melt-quenched amorphous Ge20S49Sb26Se5 by r²SCAN+rVV10 (remark: a learned potential made the glass; this method failed its lab check; its conductivities tend to be low) => kAF (T = 600 K) 0.181 W/m-K
melt-quenched amorphous As44Ge20Se36 by r²SCAN+rVV10 (remark: a learned potential made the glass; this method failed its lab check; its conductivities tend to be low) => kAF (T = 100 K) 0.140 W/m-K, kAF (T = 150 K) 0.150 W/m-K, kAF (T = 200 K) 0.154 W/m-K, kAF (T = 250 K) 0.156 W/m-K, kAF (T = 400 K) 0.158 W/m-K, kAF (T = 500 K) 0.159 W/m-K
melt-quenched amorphous In0.8Al0.11Sn0.09O1.545 by r²SCAN+rVV10 (remark: a learned potential made the glass; this method failed its lab check; its conductivities tend to be low) => kAF (T = 600 K) 0.873 W/m-K
melt-quenched amorphous SiOxNy (N/(N+O) = 0.51) by r²SCAN+rVV10 (remark: a learned potential made the glass; this method failed its lab check; its conductivities tend to be low) => kAF (T = 600 K) 1.41 W/m-K
melt-quenched amorphous S0.6667Ge0.3333 by r²SCAN+rVV10 (remark: a learned potential made the glass; this method failed its lab check; its conductivities tend to be low) => kAF (T = 100 K) 0.172 W/m-K, kAF (T = 150 K) 0.197 W/m-K, kAF (T = 200 K) 0.211 W/m-K, kAF (T = 250 K) 0.219 W/m-K, kAF (T = 400 K) 0.231 W/m-K, kAF (T = 500 K) 0.234 W/m-K
amorphous Hf73Lu27 oxide by r²SCAN+rVV10 (remark: a learned potential made the glass; this method failed its lab check; its conductivities tend to be low) => kAF (T = 600 K) 0.924 W/m-K
melt-quenched amorphous Si0.85P0.15O2.075 by r²SCAN+rVV10 (remark: a learned potential made the glass; the cells have voids; this method failed its lab check; its conductivities tend to be low) => kAF (T = 600 K) 1.09 W/m-K
melt-quenched amorphous Si0.68B0.17La0.15O1.84 by r²SCAN+rVV10 (remark: a learned potential made the glass; this method failed its lab check; its conductivities tend to be low) => kAF (T = 100 K) 0.362 W/m-K, kAF (T = 150 K) 0.485 W/m-K, kAF (T = 200 K) 0.571 W/m-K, kAF (T = 250 K) 0.635 W/m-K, kAF (T = 400 K) 0.751 W/m-K, kAF (T = 500 K) 0.795 W/m-K
amorphous Zn52Ga24Al17Zr7 oxide by r²SCAN+rVV10 (remark: a learned potential made the glass; this method failed its lab check; its conductivities tend to be low) => kAF (T = 100 K) 0.455 W/m-K, kAF (T = 150 K) 0.598 W/m-K, kAF (T = 200 K) 0.694 W/m-K, kAF (T = 250 K) 0.761 W/m-K, kAF (T = 400 K) 0.867 W/m-K, kAF (T = 500 K) 0.899 W/m-K
melt-quenched amorphous Hf0.52Ta0.48O2.24 by r²SCAN+rVV10 (remark: a learned potential made the glass; this method failed its lab check; its conductivities tend to be low) => kAF (T = 100 K) 0.396 W/m-K, kAF (T = 150 K) 0.545 W/m-K, kAF (T = 200 K) 0.657 W/m-K, kAF (T = 250 K) 0.741 W/m-K, kAF (T = 400 K) 0.882 W/m-K, kAF (T = 500 K) 0.927 W/m-K
melt-quenched amorphous As22Sb38Te40 by r²SCAN+rVV10 (remark: a learned potential made the glass; this method failed its lab check; its conductivities tend to be low) => kAF (T = 100 K) 0.149 W/m-K, kAF (T = 150 K) 0.155 W/m-K, kAF (T = 200 K) 0.157 W/m-K, kAF (T = 250 K) 0.158 W/m-K, kAF (T = 400 K) 0.159 W/m-K, kAF (T = 500 K) 0.159 W/m-K
melt-quenched amorphous Si0.72Y0.28OxNy (N/(N+O) = 0.1) by r²SCAN+rVV10 (remark: a learned potential made the glass; this method failed its lab check; its conductivities tend to be low) => kAF (T = 600 K) 0.964 W/m-K
melt-quenched amorphous In0.89Hf0.11O1.555 by r²SCAN+rVV10 (remark: a learned potential made the glass; this method failed its lab check; its conductivities tend to be low) => kAF (T = 100 K) 0.440 W/m-K, kAF (T = 150 K) 0.581 W/m-K, kAF (T = 200 K) 0.679 W/m-K, kAF (T = 250 K) 0.746 W/m-K, kAF (T = 400 K) 0.846 W/m-K, kAF (T = 500 K) 0.876 W/m-K
melt-quenched amorphous S19Sb39Se28Te14 by r²SCAN+rVV10 (remark: a learned potential made the glass; this method failed its lab check; its conductivities tend to be low) => kAF (T = 600 K) 0.174 W/m-K
melt-quenched amorphous Ge26Sb35Se39 by r²SCAN+rVV10 (remark: a learned potential made the glass; this method failed its lab check; its conductivities tend to be low) => kAF (T = 100 K) 0.148 W/m-K, kAF (T = 150 K) 0.155 W/m-K, kAF (T = 200 K) 0.158 W/m-K, kAF (T = 250 K) 0.160 W/m-K, kAF (T = 400 K) 0.161 W/m-K, kAF (T = 500 K) 0.162 W/m-K
melt-quenched amorphous Si0.7C0.17B0.13 (ρ = 2.314 g/cm³) by r²SCAN+rVV10 (remark: a learned potential made the glass; this method failed its lab check; its conductivities tend to be low) => kAF (T = 600 K) 0.840 W/m-K
melt-quenched amorphous C–H (61 at.% C and 39 at.% H, ρ = 1.654 g/cm³) by r²SCAN+rVV10 (remark: a learned potential made the glass; this method failed its lab check; its conductivities tend to be low) => kAF (T = 100 K) 0.348 W/m-K, kAF (T = 150 K) 0.530 W/m-K, kAF (T = 200 K) 0.687 W/m-K, kAF (T = 250 K) 0.820 W/m-K, kAF (T = 400 K) 1.10 W/m-K, kAF (T = 500 K) 1.22 W/m-K
amorphous Sn60Zn33Al7 oxide by r²SCAN+rVV10 (remark: a learned potential made the glass; this method failed its lab check; its conductivities tend to be low) => kAF (T = 100 K) 0.446 W/m-K, kAF (T = 150 K) 0.595 W/m-K, kAF (T = 200 K) 0.699 W/m-K, kAF (T = 250 K) 0.772 W/m-K, kAF (T = 400 K) 0.887 W/m-K, kAF (T = 500 K) 0.922 W/m-K
melt-quenched amorphous Si–N–H (79 at.% Si, 16 at.% N and 5 at.% H, ρ = 2.418 g/cm³) by r²SCAN+rVV10 (remark: a learned potential made the glass; this method failed its lab check; its conductivities tend to be low) => kAF (T = 600 K) 0.819 W/m-K
melt-quenched amorphous In0.92Si0.08O1.54 by r²SCAN+rVV10 (remark: a learned potential made the glass; this method failed its lab check; its conductivities tend to be low) => kAF (T = 600 K) 0.823 W/m-K